* amorphous Si69P21Sr10 oxide: r2SCAN+rVV10 (remark: a learned potential made the glass; the cells have voids; this method failed its lab check; its conductivities tend to be low) Allen-Feldman thermal conductivity (100 K) 0.394 W/(m K), Allen-Feldman thermal conductivity (150 K) 0.532 W/(m K), Allen-Feldman thermal conductivity (200 K) 0.628 W/(m K), Allen-Feldman thermal conductivity (250 K) 0.699 W/(m K), Allen-Feldman thermal conductivity (400 K) 0.829 W/(m K), Allen-Feldman thermal conductivity (500 K) 0.877 W/(m K)
* amorphous Si18Se39S28Te15: r2SCAN+rVV10 (remark: a learned potential made the glass; this method failed its lab check; its conductivities tend to be low) Allen-Feldman thermal conductivity (600 K) 0.138 W/(m K)
* amorphous Ta$_{0.84}$Ba$_{0.16}$O$_{2.26}$: r2SCAN+rVV10 (remark: a learned potential made the glass; this method failed its lab check; its conductivities tend to be low) Allen-Feldman thermal conductivity (600 K) 0.682 W/(m K)
* amorphous Hf$_{0.55}$Si$_{0.36}$Ta$_{0.09}$O$_{2.04}$: r2SCAN+rVV10 (remark: a learned potential made the glass; this method failed its lab check; its conductivities tend to be low) Allen-Feldman thermal conductivity (600 K) 0.718 W/(m K)
* amorphous Hf52Sr19Si18Zr11 oxide: r2SCAN+rVV10 (remark: a learned potential made the glass; this method failed its lab check; its conductivities tend to be low) Allen-Feldman thermal conductivity (100 K) 0.359 W/(m K), Allen-Feldman thermal conductivity (150 K) 0.476 W/(m K), Allen-Feldman thermal conductivity (200 K) 0.561 W/(m K), Allen-Feldman thermal conductivity (250 K) 0.622 W/(m K), Allen-Feldman thermal conductivity (400 K) 0.721 W/(m K), Allen-Feldman thermal conductivity (500 K) 0.752 W/(m K)
* amorphous Ge$_{0.33}$S$_{0.31}$Te$_{0.29}$Se$_{0.07}$: r2SCAN+rVV10 (remark: a learned potential made the glass; this method failed its lab check; its conductivities tend to be low) Allen-Feldman thermal conductivity (600 K) 0.148 W/(m K)
* amorphous SiO$_2$-PbO (molar ratio 43.1:56.9): r2SCAN+rVV10 (remark: a learned potential made the glass; this method failed its lab check; its conductivities tend to be low) Allen-Feldman thermal conductivity (600 K) 0.450 W/(m K)
* amorphous S$_{0.36}$Se$_{0.33}$Ge$_{0.31}$: r2SCAN+rVV10 (remark: a learned potential made the glass; this method failed its lab check; its conductivities tend to be low) Allen-Feldman thermal conductivity (100 K) 0.137 W/(m K), Allen-Feldman thermal conductivity (150 K) 0.150 W/(m K), Allen-Feldman thermal conductivity (200 K) 0.156 W/(m K), Allen-Feldman thermal conductivity (250 K) 0.160 W/(m K), Allen-Feldman thermal conductivity (400 K) 0.165 W/(m K), Allen-Feldman thermal conductivity (500 K) 0.166 W/(m K)
* amorphous Si$_{0.79}$K$_{0.21}$O$_{1.68}$: r2SCAN+rVV10 (remark: a learned potential made the glass; this method failed its lab check; its conductivities tend to be low) Allen-Feldman thermal conductivity (100 K) 0.409 W/(m K), Allen-Feldman thermal conductivity (150 K) 0.556 W/(m K), Allen-Feldman thermal conductivity (200 K) 0.659 W/(m K), Allen-Feldman thermal conductivity (250 K) 0.733 W/(m K), Allen-Feldman thermal conductivity (400 K) 0.867 W/(m K), Allen-Feldman thermal conductivity (500 K) 0.916 W/(m K)
* amorphous Ta$_{0.72}$Ba$_{0.28}$O$_{2.08}$: r2SCAN+rVV10 (remark: a learned potential made the glass; this method failed its lab check; its conductivities tend to be low) Allen-Feldman thermal conductivity (600 K) 0.626 W/(m K)
* amorphous Al$_{0.75}$Si$_{0.25}$O$_{1.63}$: r2SCAN+rVV10 (remark: a learned potential made the glass; this method failed its lab check; its conductivities tend to be low) Allen-Feldman thermal conductivity (100 K) 0.521 W/(m K), Allen-Feldman thermal conductivity (150 K) 0.816 W/(m K), Allen-Feldman thermal conductivity (200 K) 1.04 W/(m K), Allen-Feldman thermal conductivity (250 K) 1.21 W/(m K), Allen-Feldman thermal conductivity (400 K) 1.49 W/(m K), Allen-Feldman thermal conductivity (500 K) 1.58 W/(m K)
* amorphous Si75Sr25 oxynitride with 67% N: r2SCAN+rVV10 (remark: a learned potential made the glass; this method failed its lab check; its conductivities tend to be low) Allen-Feldman thermal conductivity (600 K) 0.997 W/(m K)
* amorphous Hf$_{0.44}$Y$_{0.35}$Ti$_{0.21}$O$_{1.82}$: r2SCAN+rVV10 (remark: a learned potential made the glass; this method failed its lab check; its conductivities tend to be low) Allen-Feldman thermal conductivity (100 K) 0.421 W/(m K), Allen-Feldman thermal conductivity (150 K) 0.589 W/(m K), Allen-Feldman thermal conductivity (200 K) 0.713 W/(m K), Allen-Feldman thermal conductivity (250 K) 0.802 W/(m K), Allen-Feldman thermal conductivity (400 K) 0.945 W/(m K), Allen-Feldman thermal conductivity (500 K) 0.988 W/(m K)
* amorphous Si44C26H24O6 at 2.116 g/cm³: r2SCAN+rVV10 (remark: a learned potential made the glass; this method failed its lab check; its conductivities tend to be low) Allen-Feldman thermal conductivity (100 K) 0.292 W/(m K), Allen-Feldman thermal conductivity (150 K) 0.422 W/(m K), Allen-Feldman thermal conductivity (200 K) 0.513 W/(m K), Allen-Feldman thermal conductivity (250 K) 0.578 W/(m K), Allen-Feldman thermal conductivity (400 K) 0.686 W/(m K), Allen-Feldman thermal conductivity (500 K) 0.721 W/(m K)
* amorphous In$_{0.55}$Si$_{0.25}$Al$_{0.13}$Zn$_{0.07}$O$_{1.59}$: r2SCAN+rVV10 (remark: a learned potential made the glass; this method failed its lab check; its conductivities tend to be low) Allen-Feldman thermal conductivity (600 K) 0.760 W/(m K)